DFT results

Within rVV10, Sc2C (P-3m1) is found to have a unit cell volume of 54.04 Å³ and a number of atoms in the cell of 3.
Within r2SCAN meta-GGA, Mg3 Pd1 (Pmmn) is found to have a cell volume V (Z = 2) of 145.4 Å³.
N6 Sc5 Y1 (P2/m) was studied in RPBE, where its cell volume V (12 atoms) equals 148.2 Å³ and its volume per atom equals 12.35 Å³.
Au4 Pd1 Sr1 (F-43m) was studied in LAK, where its unit cell volume equals 522.5 Å³, its number of atoms in the cell equals 24 and its volume per atom equals 21.77 Å³.
Within MACE-MPA-0+D3(BJ) (machine-learned potential), Hf2 S1 Se5 Zr1 (Cm) is found to have a cell volume (Z = 2) of 425.4 Å³ and a volume per atom of 23.64 Å³.
Al1 Co2 Cu4 (Cm) was studied in DFT (PBEsol), where its cell volume (14 atoms) equals 160.6 Å³ and its volume per atom equals 11.47 Å³.
Within MACE-MPA-0 (machine-learned potential), Al2 O6 Sr1 Zr1 (Imm2) is found to have a volume of the conventional unit cell of 213.0 Å³ and a number of atoms in the cell of 20.
Ba1 Cd2 (Fd-3m) was studied in PBEsol+D3(BJ), where its unit-cell volume equals 652.5 Å³ and its number of formula units Z equals 8.
Within r2SCAN+U+rVV10, Ca1 Co2 Mn4 O12 (P1) is found to have a volume of the unit cell of 205.6 Å³ and a number of atoms in the cell of 19.
Ga1 Sr1 Zn3 (I4mm) was studied in HSE12, where its unit cell volume equals 208.3 Å³ and its number of atoms in the cell equals 10.
ordered Cd0.5Zn0.5AlGaO4 (Imm2) was studied in MACE-MPA-0 (machine-learned potential), where its cell volume (28 atoms) equals 303.0 Å³ and its volume per atom equals 10.82 Å³.
Within r2SCAN meta-GGA, Ti5MoZn2 (I4/mmm) is found to have a unit cell volume of 256.5 Å³ and a number of formula units Z of 2.
C4 Si3 Zr1 (P3m1) was studied in GFN1-xTB (tight binding), where its cell volume V (Z = 2) equals 204.3 Å³ and its volume per atom equals 12.77 Å³.
γ-Ca2SiO4 (Pnma) was studied in r2SCAN meta-GGA, where its cell volume (28 atoms) equals 383.9 Å³.
As1 Bi1 K4 Na2 (P-6m2) was studied in GAM, where its volume of the unit cell (Z = 1) equals 314.8 Å³ and its volume per atom equals 39.35 Å³.
Within r2SCAN meta-GGA, Na3 O6 Pb2 Tc1 (C2/m) is found to have a unit-cell volume (Z = 2) of 338.4 Å³ and a volume per atom of 14.10 Å³.
O8 Sn2 Ti1 V1 (Immm) was studied in r2SCAN meta-GGA, where its volume of the unit cell (24 atoms) equals 266.2 Å³.
ScRhNiIn (F-43m) was studied in HSE06 hybrid DFT, where its volume of the conventional unit cell (16 atoms) equals 253.8 Å³.
LaCd5 (P6/mmm) was studied in HSE06 hybrid DFT, where its unit-cell volume equals 147.4 Å³, its number of atoms in the cell equals 6 and its volume per atom equals 24.57 Å³.
Within MACE-MPA-0 (machine-learned potential), ZrTiN2 (P-6m2) is found to have a volume of the conventional unit cell of 44.38 Å³ and a number of atoms in the cell of 4.
Within MACE-MPA-0+D3(BJ) (machine-learned potential), Br3 Cl1 H3 I2 Li3 (Cm) is found to have a cell volume V of 592.0 Å³, a number of formula units Z of 2 and a volume per atom of 24.66 Å³.
Within PET-OMat-S (machine-learned potential), MoTi (Pm-3m) is found to have a unit cell volume of 31.56 Å³ and a number of atoms in the cell of 2.
Ba2 O6 Pb1 Sn1 (C2/m) was studied in MACE-MPA-0 (machine-learned potential), where its volume of the unit cell equals 310.4 Å³, its number of formula units Z equals 2 and its volume per atom equals 15.52 Å³.
SnGe2C4Si (Ama2) was studied in HSE06 hybrid DFT, where its conventional cell volume equals 396.1 Å³ and its number of formula units Z equals 4.